DFT results

SevenNet-l3i5+D3(BJ) (machine-learned potential) run on Bi2Ag2O2SSe (No. 99) finished: unit-cell volume (8 atoms) = 144.5 Å³, volume per atom = 18.06 Å³
HSE06 hybrid DFT run on CdSnAsSb (Cm) finished: volume of the conventional unit cell (8 atoms) = 253.6 Å³